Calculated properties

With DFT (r2SCAN), we obtain for trigonal AlWGe in P3$_{2}$12 a permittivity at 633 nm (ε1) of 16 and a permittivity at 633 nm (ε2) of 16. Calculations on HfTi4S10 in C2/m (+1.6% biaxial strain in the (001) plane, other dimensions held) with DFT (LDA) (remark: doubtful: the gap is so narrow that the bands may be crossed or inverted) yield a computed band gap of 0.12 eV.